DFT results

compound  space group  functional  result
Sm₂O₂Se  P-3m1  r2SCAN  average QTAIM charge of Sm 2.08 e; average QTAIM charge of O -1.41 e; average QTAIM charge of Se -1.34 e
Ti₃FeC  Cmcm  r2SCAN  average QTAIM charge of Ti 1.27 e; average QTAIM charge of Fe -1.70 e; average QTAIM charge of C -2.12 e